DFT results

r²SCAN predicts that cubic IrLiCs2F6 (space group Fm-3m) has an n-type DOS effective mass of 5.1 m_e, a conduction band effective density of states N_c at 300 K of 2.9e+20 cm^-3, an energy offset of the second conduction band from the first of 0.31 eV, a hole effective mass m_h* of 14 m_e, a density of states effective mass of holes of 33 m_e and a N_V (300 K) of 4.8e+21 cm^-3.

r²SCAN+rVV10 gives triclinic C10H14Cd2Cl4CuN4O8 (space group P-1) an n-type DOS effective mass of 14 m_e, a conduction band effective density of states N_c at 300 K of 1.4e+21 cm^-3, an energy offset of the next same-spin conduction band of 0.38 eV, an energy offset to the CBM of the other spin channel of 0.37 eV, an in-plane hole effective mass of 49 m_e and a density of states effective mass of holes of 10 m_e.

r²SCAN gives monoclinic Ti3La2O9 (space group P2_1) an n-type DOS effective mass of 7.1 m_e, a conduction band effective density of states N_c at 300 K of 4.8e+20 cm^-3, an energy offset of the second conduction band from the first of 0.28 eV, a hole effective mass m_h* of 9.2 m_e, a density of states effective mass of holes of 9.4 m_e and a N_V (300 K) of 7.3e+20 cm^-3.

r²SCAN+rVV10 gives cubic Bi4Sr12PN3 (space group Im-3m) an n-type DOS effective mass of 0.56 m_e, a conduction band effective density of states N_c at 300 K of 1.1e+19 cm^-3, an energy offset of the second conduction band from the first of 0.00 eV, a hole effective mass m_h* of 0.35 m_e, a density of states effective mass of holes of 0.63 m_e and a N_V (300 K) of 1.2e+19 cm^-3.

r²SCAN gives monoclinic ScTlSiS4 (space group P2_1/m) an n-type DOS effective mass of 3.1 m_e, a conduction band effective density of states N_c at 300 K of 1.3e+20 cm^-3, an energy offset of the second conduction band from the first of 0.12 eV, a hole effective mass m_h* of 1.4 m_e, a density of states effective mass of holes of 3.9 m_e and a N_V (300 K) of 1.9e+20 cm^-3.

r²SCAN+U+rVV10 predicts that monoclinic MnRb2Br4 (space group P2_1/m) has an n-type DOS effective mass of 0.42 m_e, a conduction band effective density of states N_c at 300 K of 6.9e+18 cm^-3, an energy offset of the next same-spin conduction band of 0.31 eV, a hole effective mass m_h* of 3.5 m_e, a density of states effective mass of holes of 5.1 m_e and a N_V (300 K) of 2.9e+20 cm^-3.

r²SCAN+rVV10 gives tetragonal Mg2SiSe4 (space group I-42m) an n-type DOS effective mass of 0.98 m_e, a conduction band effective density of states N_c at 300 K of 2.5e+19 cm^-3, an energy offset of the second conduction band from the first of 0.18 eV, a hole effective mass m_h* of 1.5 m_e, a density of states effective mass of holes of 4.6 m_e and a N_V (300 K) of 2.4e+20 cm^-3.

r²SCAN+rVV10 predicts that monoclinic PmPr2Cs3S6 (space group C2/m) has an n-type DOS effective mass of 1.2 m_e, a conduction band effective density of states N_c at 300 K of 3.4e+19 cm^-3, an energy offset of the second conduction band from the first of 0.48 eV, a hole effective mass m_h* of 1.1 m_e, a density of states effective mass of holes of 2.0 m_e and a N_V (300 K) of 7.1e+19 cm^-3.

r²SCAN+U gives Li4GdUO6 (space group C2) an n-type DOS effective mass of 16 m_e, a conduction band effective density of states N_c at 300 K of 1.5e+21 cm^-3, an energy offset of the next same-spin conduction band of 0.02 eV, a density of states effective mass of holes of 32 m_e, a N_V (300 K) of 4.6e+21 cm^-3 and an E(VB) − E(VB−1) in the spin channel of the valence-band maximum of 1.26 eV.

r²SCAN+U+rVV10 gives cubic VNaRb2Br6 (space group Fm-3m) an n-type DOS effective mass of 2.6 m_e, a conduction band effective density of states N_c at 300 K of 1e+20 cm^-3, an energy offset of the next same-spin conduction band of 1.30 eV, an energy offset to the CBM of the other spin channel of 1.22 eV, a hole effective mass m_h* of 4.1 m_e and a density of states effective mass of holes of 4.7 m_e.

r²SCAN+rVV10 predicts that tetragonal Ba4NaP3O (space group I4/mcm) has an n-type DOS effective mass of 1.4 m_e, a conduction band effective density of states N_c at 300 K of 4.3e+19 cm^-3, an energy offset of the second conduction band from the first of 0.50 eV, a hole effective mass m_h* of 1.7 m_e, a density of states effective mass of holes of 1.9 m_e and a N_V (300 K) of 6.6e+19 cm^-3.

r²SCAN+U gives monoclinic Sn2CrSr3O9 (space group C2/m) an n-type DOS effective mass of 6.2 m_e, a conduction band effective density of states N_c at 300 K of 3.9e+20 cm^-3, an energy offset of the next same-spin conduction band of 1.49 eV, a hole effective mass m_h* of 6.9 m_e, a density of states effective mass of holes of 5.4 m_e and a N_V (300 K) of 3.1e+20 cm^-3.

r²SCAN predicts that monoclinic LaBaF5 (space group C2/c) has an n-type DOS effective mass of 34 m_e, a conduction band effective density of states N_c at 300 K of 4.9e+21 cm^-3, an energy offset of the second conduction band from the first of 0.00 eV, a hole effective mass m_h* of 5.2 m_e, a density of states effective mass of holes of 5.3 m_e and a N_V (300 K) of 3e+20 cm^-3.

r²SCAN+rVV10 gives monoclinic CsPHS3 (space group Cm) an n-type DOS effective mass of 0.73 m_e, a conduction band effective density of states N_c at 300 K of 1.6e+19 cm^-3, an energy offset of the second conduction band from the first of 0.77 eV, a hole effective mass m_h* of 1.4 m_e, a density of states effective mass of holes of 2.3 m_e and a N_V (300 K) of 9e+19 cm^-3.

r²SCAN+rVV10 predicts that monoclinic UPa2Cs3As6 (space group C2/m) has an n-type DOS effective mass of 13 m_e, a conduction band effective density of states N_c at 300 K of 1.1e+21 cm^-3, an energy offset of the next same-spin conduction band of 0.00 eV, a hole effective mass m_h* of 2.2 m_e, a density of states effective mass of holes of 4.7 m_e and a N_V (300 K) of 2.6e+20 cm^-3.

r²SCAN+rVV10 gives tetragonal NbTl2FrS4 (space group I-42m) an n-type DOS effective mass of 3.9 m_e, a conduction band effective density of states N_c at 300 K of 1.9e+20 cm^-3, an energy offset of the second conduction band from the first of 0.00 eV, a hole effective mass m_h* of 0.83 m_e, a density of states effective mass of holes of 1.7 m_e and a N_V (300 K) of 5.5e+19 cm^-3.